Simulation summary

DFT-r2SCAN gives SrMgAu2Al2 [P-3m1] a states at the Fermi level of 0.29 per eV per atom.
DFT-r2SCAN gives Zr2Pd3Si [R-3m] a density of states within about 0.2 eV of the Fermi level of 1.343 states/eV per atom, a Drude plasma energy (mean over directions) of 3.078 eV, a Drude plasma energy (in the basal plane) of 3.111 eV, a Drude plasma energy (along c) of 3.012 eV, a resistivity times mean free path, ρλ (mean over directions) of 12.16 10⁻¹⁶ Ω m² and a resistivity times mean free path, ρλ (in the basal plane) of 11.86 10⁻¹⁶ Ω m².
DFT-r2SCAN predicts that YCoIn [C2/m] has an energy of formation of -0.28 eV per atom.
DFT-r2SCAN gives Ca4Mg3H14 [P-62m] an energy of formation of -0.50 eV per atom.